GGA-PBE predicts that Co₂NiGa (space group I4̄m2, tetragonal) has a magnetic moment per formula unit of 2.78 μB.

BLYP gives Zn₂CrO₄ (space group C2/c, monoclinic) (remark: another spin order may be lower) a magnetic moment per formula unit of 2.00 μB.

r²SCAN predicts that MnCo₂ (space group I4/mmm, tetragonal) has a magnetic moment per formula unit of 7.1 μB.

r2SCAN+rVV10 predicts that Ti3C2O2 (space group R-3m) has a magnetic moment per formula unit of 0.00 μB.

r2SCAN+U gives GaV₂O₅ (space group P1̄, triclinic) a magnetic moment per formula unit of 0.00 μB.

r²SCAN gives TbB₂C (space group Pbam, orthorhombic) (remark: 4f moments left out) a magnetic moment per formula unit of 0.00 μB.

r2SCANh predicts that Li₆Cu₄Be₅Sn₄SiS₂₀ (space group I4̄, tetragonal) has a magnetic moment per formula unit of 0.00 μB.

r²SCAN gives MoSi2-type Zr2Pd (space group I4/mmm) a magnetic moment per formula unit of 0.00 μB.

optB88-vdW predicts that FeGa₂Te₄ (space group P4̄2m, tetragonal) (remark: not the ground state) has a magnetic moment per formula unit of 3.93 μB.

r2SCAN+SOC gives cubic SrNiO₃ (remark: doubtful) a magnetic moment per formula unit of 1.37 μB.

r²SCAN predicts that FeNi₃ (space group P6₃/mmc, hexagonal) has a magnetic moment per formula unit of 5.25 μB.

r²SCAN predicts that Ni2Rh4IrPt2 (space group C2/m) has a magnetic moment per formula unit of 4.58 μB.

r2SCAN+rVV10 predicts that TlPb₂Br₅ (space group I4/mcm, tetragonal) has a magnetic moment per formula unit of 0.00 μB.

HSE predicts that Y₂AlSiSe₄ (space group P3̄m1, trigonal) has a magnetic moment per formula unit of 0.00 μB.

r²SCAN predicts that B₇C₂N₇ (space group Cm, monoclinic) has a magnetic moment per formula unit of 0.00 μB.

HSE gives Zn₂Ge₂AsP₃ (space group C2, monoclinic) a magnetic moment per formula unit of 0.00 μB.

r²SCAN predicts that PbPdF₆ (space group R3̄m, rhombohedral) has a magnetic moment per formula unit of 0.00 μB.

r²SCAN gives Nb5S8 (space group P312) (remark: the magnetic order is undecided) a magnetic moment per formula unit of 0.38 μB.

HSE12 gives RuCl₂F₆ (space group R3̄, rhombohedral) (remark: another spin order may be lower) a magnetic moment per formula unit of 2.00 μB.

r2SCAN+rVV10 predicts that Sc₂CuAl (space group Fm3̄m, cubic) has a magnetic moment per formula unit of 0.00 μB.

r²SCAN predicts that Li4Zr3S8 (space group R-3m) has a magnetic moment per formula unit of 0.00 μB.

vdW-DF-cx predicts that cubic CoSe₂ has a magnetic moment per formula unit of 0.00 μB.

HSE predicts that chalcopyrite CuAlS₂ has a magnetic moment per formula unit of 0.00 μB.

r²SCAN gives Ca2Co2GeC (space group Immm) a magnetic moment per formula unit of 0.00 μB.